Simulation summary

When PbGe$_{12}$Si$_{11}$O$_{48}$ (space group C2) is calculated with r2SCAN, the unit cell volume is 1907 Å³ and the number of atoms in the cell is 144.
We ran PBEsol on NaLi2Ba3SbBi2 (space group Cm) and found that its unit cell volume is 1191 Å³, its number of formula units Z is 4 and its volume per atom is 33.10 Å³.
We ran r2SCAN+rVV10 on RbPbBi (space group Imm2) and found that its unit cell volume is 447.1 Å³ and its number of formula units Z is 4.
We ran PET-OMAD-S (machine-learned potential) on In$_2$GaBAl$_4$N$_8$ (space group Cm) and found that its unit cell volume (32 atoms) is 355.5 Å³.
When TcSi$_{23}$O$_{47}$F (space group P1) is calculated with r2SCAN, the unit cell volume (Z = 1) is 916.6 Å³ and the volume per atom is 12.73 Å³.
When AlSbO$_4$ (space group P3$_2$21) is calculated with rSCAN, the unit cell volume (Z = 3) is 274.5 Å³.
We ran r2SCAN on BaMg$_2$Hg$_3$O$_6$ (space group C2/m) and found that its unit cell volume (24 atoms) is 384.6 Å³.
We ran HSE06 on Cu$_{10}$Mn$_2$Sb$_4$S$_{13}$ (space group I$\bar{4}$2m) and found that its unit cell volume (Z = 2) is 1159 Å³.
We ran MACE-MPA-0+D3(BJ) (machine-learned potential) on LiZrRhSi (space group F$\bar{4}$3m) and found that its unit cell volume is 227.2 Å³ and its number of atoms in the cell is 16.
When AgCoO$_2$ (space group R$\bar{3}$m) is calculated with PBE+U, the unit cell volume (hexagonal axes, Z = 3) is 128.6 Å³.
When Ga$_2$TeSe (space group R3m) is calculated with PBE+D3(BJ), the unit cell volume (hexagonal axes) is 326.5 Å³ and the number of formula units Z is 3.
When Ga2AlAs3 (space group Imm2) is calculated with PBEsol, the unit cell volume is 273.2 Å³, the number of atoms in the cell is 12 and the volume per atom is 22.77 Å³.
When AlB$_3$P$_4$ (space group Pmm2) is calculated with rev-vdW-DF2, the unit cell volume is 276.8 Å³, the number of atoms in the cell is 16 and the volume per atom is 17.30 Å³.
When Ca$_4$AgGeN$_2$ (space group Amm2) is calculated with PBEsol, the unit cell volume is 315.4 Å³ and the number of atoms in the cell is 16.
We ran PET-OMat-S (machine-learned potential) on SiGe$_3$ (space group P$\bar{4}$m2) and found that its unit cell volume is 91.48 Å³ and its number of formula units Z is 1.
When SrThRu$_8$P$_{24}$ (space group Pm$\bar{3}$) is calculated with r2SCAN, the unit cell volume (34 atoms) is 527.0 Å³.
We ran GFN1-xTB (tight binding) on Al$_5$NP$_4$ (space group Imm2) and found that its unit cell volume is 390.7 Å³, its number of formula units Z is 2 and its volume per atom is 19.53 Å³.
When YNiSb (space group F$\bar{4}$3m) is calculated with RPBE, the unit cell volume is 260.9 Å³ and the number of atoms in the cell is 12.
We ran PBEsol on NaLi$_3$Cl$_3$Br (space group Pm$\bar{3}$m) and found that its unit cell volume is 150.3 Å³, its number of formula units Z is 1 and its volume per atom is 18.79 Å³.
When AgCuAl3 (space group P3m1) is calculated with PET-MAD-S 1.6 (machine-learned potential), the unit cell volume (5 atoms) is 80.92 Å³.
When α-ThNi$_2$P$_2$ is calculated with r2SCAN, the unit cell volume is 317.0 Å³ and the number of atoms in the cell is 20.
We ran r2SCAN on TiNb$_2$Ru$_5$Al$_2$ (space group P4/mmm) and found that its unit cell volume is 145.7 Å³ and its number of atoms in the cell is 10.
We ran PBEsol on rock-salt TaC (space group Fm-3m) and found that its unit cell volume is 87.72 Å³ and its number of formula units Z is 4.
When AuBiPF (space group P3m1) is calculated with PBE+D3(BJ), the unit cell volume is 90.70 Å³ and the number of formula units Z is 1.
We ran r2SCAN on BaPbCu$_2$F$_8$ (space group I422) and found that its unit cell volume is 372.0 Å³ and its number of formula units Z is 2.
When simple cubic Sn is calculated with SCAN, the unit cell volume is 28.37 Å³ and the number of atoms in the cell is 1.
When BeCu$_2$TiSe$_4$ (space group I$\bar{4}$2m) is calculated with PBEsol, the unit cell volume (Z = 2) is 320.5 Å³.
We ran PBE on Zr$_6$FeGa$_2$ (space group P$\bar{6}$2m) and found that its unit cell volume is 178.8 Å³, its number of atoms in the cell is 9 and its volume per atom is 19.87 Å³.
When WVC$_2$ (space group P3m1) is calculated with PET-OMat-S (machine-learned potential), the unit cell volume is 146.7 Å³ and the number of atoms in the cell is 12.
We ran PBE on Te$_4$Se$_5$ (space group P1) and found that its unit cell volume (9 atoms) is 284.7 Å³.
We ran LDA on Ti$_3$SnC (space group Pm$\bar{3}$m) and found that its unit cell volume (Z = 1) is 71.92 Å³ and its volume per atom is 14.38 Å³.
When alpha-LiAlO2 (space group R-3m) is calculated with PBE, the unit cell volume (hexagonal axes, 12 atoms) is 99.24 Å³ and the volume per atom is 8.270 Å³.